* Hf1 Mn2 W1 (#225): r²SCAN Hf 5d contribution to N(EF) in states per eV per Hf atom 0.15, W 5d contribution to N(EF) in states per eV per W atom 0.15, Mn 3d contribution to N(EF) in states per eV per Mn atom 0.28
* MgGa2SiN4 (I-42m), (110) surface: band alignment in G0W0 (on r²SCAN's bands) (remark: from the mean of two faces 0.9 eV apart) G0W0 ionization potential of the most stable surface 7.28 eV, E_vac − E_CBM (G0W0, most stable face) 2.60 eV
* P6 S18 Zn4 (#12), H_i, under the most favorable growth conditions for the defect: r²SCAN+rVV10 with HSE06 band edges formation energy ΔEf with the Fermi level at the center of the bandgap 1.33 eV
* ZrS2 (R-3m), Zr vacancy: r²SCAN+rVV10 with HSE06 band edges (remark: further charges may be stable) (0/2-) transition level above the valence band 1.15 eV, (0/2-) transition level below the conduction band 0.48 eV, (2-/4-) transition level above the valence band 1.43 eV, (2-/4-) transition level below the conduction band 0.20 eV
* amorphous GeTiNbHfOx (Ge:Ti:Nb:Hf = 42:27:19:12): r²SCAN+rVV10 (remark: a learned potential made the glass) Cahill-Watson-Pohl minimum thermal conductivity at T = 300 K 0.86 W/(m K), Cahill-Pohl lower limit to the thermal conductivity at high T 0.94 W/(m K), P-wave velocity VP 4.63 km s⁻¹, transverse sound velocity 2.50 km s⁻¹
* Pm-3m ScPt(111)/Fm-3m Cu(111) interface, fit 2: r²SCAN+rVV10 ideal work of separation 2.95 J m⁻², minimum distance across the interface d_min 2.46 angstrom, interfacial contact potential -0.571 eV
* Fe6 Ge1 Sn1 (#123), lattice parameters set to Fe6AlGe values: PBEsol density of states within about 0.2 eV of the Fermi energy 0.811 states/eV per atom, spin polarization ratio near the Fermi energy -67.82 %, highest spin moment of any atom 2.143 μB
* Zn4MnTe5 (Cm): r²SCAN mean combined spin moment of each Mn atom and the polarization it induces 4.93 μB
* Al11 Ir1 La1 (#12): r²SCAN bandwidth of hyperbolic dispersion 0.00 eV, average interband dielectric loss factor ε″ over the 800–2500 nm band 77
* Y2MgSe4 spinel, Mg_i, under the most favorable growth conditions for the defect: r²SCAN+rVV10 with HSE06 band edges (remark: further charges may be stable) formation energy ΔEf with the Fermi level at the center of the bandgap -0.56 eV
* F7 Rb3 Y1 (#8): r²SCAN minimum F–F interatomic distance 1.94 angstrom, nearest-neighbour Y–F distance 2.16 angstrom, nearest-neighbour Rb–F distance 2.74 angstrom
* Ir1 S1 Sb1 (#61): r²SCAN S 3p PDOS per atom integrated over occupied states 4.5, S 3p-band center vs. VBM (occupied states) -4.28 eV
* B2 Ce3 Cl3 O6 (#176): r²SCAN+U root-mean-square displacement of cerium along the c axis at 298 K 0.111 angstrom, rms displacement of Ce perpendicular to c at 298 K 0.081 angstrom, root-mean-square displacement of boron along the c axis at 298 K 0.087 angstrom, rms displacement of B perpendicular to c at 298 K 0.081 angstrom, root-mean-square displacement of oxygen along the c axis at 298 K 0.136 angstrom, rms displacement of O perpendicular to c at 298 K 0.100 angstrom
* Ga1 Mg1 N1 O1 (#29), evaluated at temperature T = 300 K: r²SCAN 50% quantile of the κL-weighted phonon frequency distribution for a 100 nm grain size 141 cm^-1, 90% quantile of the κL-weighted phonon frequency distribution for a 100 nm grain size 277 cm^-1
* Ca6 Se8 Y1 (#139), Cd_Ca, 1 in every 12 substituted: mBEEF (remark: doubtful: it includes the strain energy of another functional's geometry) ΔE_sub 3.65 eV
* Si0.9375Sn0.0625/Si0.75Ge0.25 on Si(110): HSE06 + spin-orbit coupling conduction band offset of Si0.75Ge0.25 with respect to Si0.9375Sn0.0625 0.134 eV, valence band offset of Si0.9375Sn0.0625 with respect to Si0.75Ge0.25 -0.006 eV, calculated bandgap of Si0.9375Sn0.0625 0.778 eV, calculated bandgap of Si0.75Ge0.25 0.907 eV